DFT results

With rVV10, we obtain for ZnSiN2 (P-6m2) a volume of the conventional unit cell of 49.19 Å³ and a number of atoms in the cell of 4.
Calculations on LaMn2GeSi (I4mm) with r2SCAN meta-GGA (remark: doubtful) yield a volume of the conventional unit cell (Z = 2) of 194.6 Å³.
With GGA-PBEsol, we obtain for PbO2 (C2/m) a volume of the conventional unit cell (Z = 6) of 265.9 Å³.
With GGA-PBEsol, we obtain for MgBiSeS (R3m) a volume of the conventional unit cell (hexagonal axes, 12 atoms) of 267.7 Å³.